Formula, Space group, Functional, Result
CsHgNpS3, Cmcm, r2SCAN+rVV10, Np spin moment magnitude (with SOC) 3.55 μ_B; total spin magnetization with SOC 3.87 μB per formula unit
Zr7Sn15TcSbO48, P1, r²SCAN, mass per unit volume 6.43 g/cm3; energy of cohesion 5.52 eV per atom